Crystal  Symmetry  System  Method  Remark  Surface energy [J/m2]
KF  P63/mmc, No. 194  (20-23) face  r2SCAN  -  0.37
YNi2  Cmcm, No. 63  (021) face, treated as non-magnetic  r2SCAN  -  1.59
Ca2AlNbO6  P21/c  (11-3) surface  r2SCAN  -  1.51
Cu4Al  P213, No. 198  (100) face  r2SCAN  -  1.81
Zr2FeNi6  C2/m, No. 12  (11-1) face  r2SCAN  -  2.32
ordered Mg0.5Zn0.5Sb2  F222, No. 22  (010) face  r2SCAN+rVV10  -  0.46
BeZnSi2P4  I-42m, No. 121  (102) face  r2SCAN  -  1.04
Ca3Nb2O8  R-3m  (11-23) surface  r2SCAN  perhaps lowered by a distortion  0.73